| Formula | Space group | Theory | r²SCAN intrinsic SHC for a spin current polarized along its flow direction [ħ/e S/cm] | Spin Hall conductivity (r2SCAN) [ħ/e S/cm] |
|---|---|---|---|---|
| Cu2SiTe2S | Imm2 | r²SCAN, intrinsic part, bands filled at 300 K | 73 | -53 |